We ran r2SCAN+rVV10 on NaPb2Cl5 in Cmcm and found that its energy above hull (E<sub>hull</sub>) is 97 meV atom⁻¹, its cohesive energy of the solid is 3.28 eV per atom, its calculated density is 3.85 g/cm³ and its ΔH<sub>f</sub> (incl. SOC) is -1.460 eV per atom.
We ran r2SCAN+SOC on stannite-type silver zinc tin sulfide (remark: The undoped crystal's own electrons and holes change the coefficient by 10 μV/K or more up to 10¹⁸ per cm³ at 600 K and up to 10¹⁹ at 900 K, and the second set's often at heavier doping and lower temperature too. Those values, of which some even have their sign reversed, hang on the gap, and on giving electrons and holes the same relaxation time. r2SCAN usually makes a gap too narrow. HSE06 gives these bands a gap of 1.34 eV) and found that its electrical conductivity per relaxation time σ/τ of the undoped material at 600 K is 0.0086 ×10¹⁸ per Ω m s and its electrical conductivity per relaxation time σ/τ of the undoped material at 900 K is 0.14 ×10¹⁸ per Ω m s.
We ran r2SCAN+rVV10 with HSE06 band edges on a silicon vacancy (V<sub>Si</sub>) in BiSiTe<sub>3</sub> in P-31m (remark: further charges may be stable) and found that its (-3/-4) thermodynamic transition level above the valence band edge is 1.16 eV and its (-3/-4) thermodynamic transition level below the conduction band edge is 0.02 eV.
When C<sub>5</sub>H<sub>5</sub>NO<sub>3</sub>SZn in P2<sub>1</sub>/c is calculated with r2SCAN+rVV10 shifted to the HSE06 gap, the long-wavelength index of refraction is 1.74, the electronic dielectric constant is 3.04, the real part of the complex refractive index at 589 nm is 1.78, the double refraction at long wavelengths is 0.166, the Δn at 589 nm is 0.181 and the Abbe value is 32.